{"formula": "hafnium niobium nitride (Hf₃NbN₄)", "sg": "P-6m2, no. 187", "xc": "PBEsol+DMFT", "electronic specific heat coefficient [mJ/(mol K²)]": 7.728}
{"formula": "In4CuO7", "sg": "C2/m", "xc": "PBEsol+DMFT", "electronic specific heat coefficient [mJ/(mol K²)]": 4.22}